Calculated properties

Within DFT (r2SCAN), La2MnIr2 in C2/m is found to have a total magnetic moment per formula unit of 0.00 μB.
Within DFT (r2SCAN), HfNi2N in I4/mmm is found to have a total spin moment of 0.00 μB per formula unit.
SbP6Se3 in P1 was studied in r2SCAN+D4, where its net magnetic moment equals 0.00 μB/formula unit.
Within r2SCAN+rVV10, Cs6InAs3 in P21/m is found to have a magnetic moment per formula unit of 0.00 μB.
Bi2IrSe5 in C2/m was studied in HSE06+D3, where its magnetic moment equals 0.00 μB/formula unit.
Li2Ga3AsTe4 in Cmc21 was studied in r2SCAN+rVV10, where its magnetic moment equals 0.00 μB per formula unit.
Within DFT (r2SCAN), AlB2-type BaGa2 in P6/mmm is found to have a total spin moment per formula unit of 0.00 μB.
Within r2SCAN+rVV10, HgCd3Te4 in P-43m is found to have a magnetic moment of 0.00 μB/formula unit.